DFT results

At the DFT-r2SCAN level, Zn₆ScLa₅ [Immm, #71] shows a unit cell volume (24 atoms) of 597.4 Å³ and a volume per atom of 24.89 Å³.

According to GFN1-xTB (tight binding), WNbSe₄ [P6̄m2, #187] has a unit cell volume of 109.9 Å³, a number of atoms in the cell of 6 and a volume per atom of 18.32 Å³.

At the DFT-HSE06 level, In₃CuAg₈ [P3m1, #156] shows a unit cell volume (12 atoms) of 229.0 Å³.

According to DFT-r2SCAN, Ga₇Cu₅Sc [Imm2, #44] has a unit cell volume (26 atoms) of 372.8 Å³.

According to MS-B86bl, Sn2Si3C3 [Pm] has a unit cell volume (Z = 1) of 121.8 Å³ and a volume per atom of 15.23 Å³.

At the DFT (LDA) level, TaGaCd₂As₄ [Pmm2, #25] shows a unit cell volume (Z = 1) of 199.4 Å³.

At the DFT-PBEsol level, InZn₃Eu [I4mm, #107] shows a unit cell volume of 203.8 Å³ and a number of formula units Z of 2.

At the DFT-PBEsol level, OsNbSb [F4̄3m, #216] shows a unit cell volume of 234.5 Å³ and a number of atoms in the cell of 12.